DFT results

| Formula | Space group | System | Theory | Remark | Result |
|---|---|---|---|---|---|
| Sr3Ga3Ge2NbO14 | P321, No. 150 | conduction electrons | HSE06 with spin–orbit coupling | - | highest power factor over relaxation time (with a coefficient of at least 100 microvolt per K, 300 K) 5.5 ×10¹⁰ W/(m K² s) |
| ordered MgTe0.5Se0.5 | Cm, No. 8 | p-type transport | HSE06 with spin–orbit coupling | - | highest power factor over relaxation time (300 K) 15 ×10¹⁰ W/(m K² s); highest power factor over relaxation time (600 K) 23 ×10¹⁰ W/(m K² s); highest power factor over relaxation time (900 K) 29 ×10¹⁰ W/(m K² s) |
| Mg2AsPO7 | Cm, No. 8 | conduction electrons | r2SCAN with spin–orbit coupling | - | highest power factor over relaxation time (300 K) 2.9 ×10¹⁰ W/(m K² s); highest power factor over relaxation time (600 K) 8.0 ×10¹⁰ W/(m K² s); highest power factor over relaxation time (900 K) 14 ×10¹⁰ W/(m K² s) |
| Cs4Sb2O5 | Cm, No. 8 | conduction electrons | r2SCAN with spin–orbit coupling | - | highest power factor over relaxation time (300 K) 12 ×10¹⁰ W/(m K² s); highest power factor over relaxation time (600 K) 29 ×10¹⁰ W/(m K² s); highest power factor over relaxation time (900 K) 37 ×10¹⁰ W/(m K² s) |
| BaCa2(CO3)2F2 | Cmcm | electrons | HSE06 with spin–orbit coupling | - | highest power factor over relaxation time (300 K) 7.8 ×10¹⁰ W/(m K² s); highest power factor over relaxation time (600 K) 16 ×10¹⁰ W/(m K² s); highest power factor over relaxation time (900 K) 23 ×10¹⁰ W/(m K² s) |
| NaCu3Te2 | R-3m | electrons | HSE06 with spin–orbit coupling | - | highest power factor over relaxation time (with a coefficient of at least 100 microvolt per K, 300 K) 1.4 ×10¹⁰ W/(m K² s); highest power factor over relaxation time (with a coefficient of at least 100 microvolt per K, 600 K) 33 ×10¹⁰ W/(m K² s) |
| Li5NCl2 | R-3m, No. 166 | p-type transport | r2SCAN with spin–orbit coupling | - | highest power factor over relaxation time (300 K) 12 ×10¹⁰ W/(m K² s); highest power factor over relaxation time (600 K) 23 ×10¹⁰ W/(m K² s); highest power factor over relaxation time (900 K) 33 ×10¹⁰ W/(m K² s) |
| TeSe2 | P-3m1, No. 164 | conduction electrons | r2SCAN with spin–orbit coupling | The undoped crystal's own electrons and holes change the coefficient by 10 μV/K or more up to 10¹⁸ per cm³ at 300 K, up to 10¹⁹ at 600 K and up to 10²⁰ at 900 K, and the second set's often at heavier doping and lower temperature too. Those values, of which some even have their sign reversed, hang on the gap, and on giving electrons and holes the same relaxation time. r2SCAN usually makes a gap too narrow. HSE06 gives these bands a gap of 0.15 eV | highest power factor over relaxation time (with a coefficient of at least 100 microvolt per K, 600 K) 11 ×10¹⁰ W/(m K² s) |
| Sn2(PO4)Cl | Ama2, No. 40 | conduction electrons | r2SCAN with spin–orbit coupling | - | highest power factor over relaxation time (300 K) 9.6 ×10¹⁰ W/(m K² s); highest power factor over relaxation time (600 K) 27 ×10¹⁰ W/(m K² s); highest power factor over relaxation time (900 K) 40 ×10¹⁰ W/(m K² s) |
| Ca3MgO4 | Pmmm, No. 47 | conduction electrons | HSE06 with spin–orbit coupling | - | highest power factor over relaxation time (300 K) 8.6 ×10¹⁰ W/(m K² s); highest power factor over relaxation time (600 K) 31 ×10¹⁰ W/(m K² s); highest power factor over relaxation time (900 K) 61 ×10¹⁰ W/(m K² s) |
| CuAlGeSe4 | I-4, No. 82 | conduction electrons | HSE06 with spin–orbit coupling | - | highest power factor over relaxation time (300 K) 9.5 ×10¹⁰ W/(m K² s); highest power factor over relaxation time (600 K) 25 ×10¹⁰ W/(m K² s); highest power factor over relaxation time (900 K) 41 ×10¹⁰ W/(m K² s) |
| ReNCl4 | I4, No. 79 | p-type transport | r2SCAN with spin–orbit coupling | The undoped crystal's own electrons and holes change the coefficient by 10 μV/K or more up to 10¹⁹ per cm³ at 900 K, and the second set's often at heavier doping and lower temperature too. Those values hang on the gap, and on giving electrons and holes the same relaxation time. r2SCAN usually makes a gap too narrow. HSE06 gives these bands a gap of 1.87 eV | highest power factor over relaxation time (300 K) 29 ×10¹⁰ W/(m K² s); highest power factor over relaxation time (600 K) 44 ×10¹⁰ W/(m K² s); highest power factor over relaxation time (900 K) 44 ×10¹⁰ W/(m K² s) |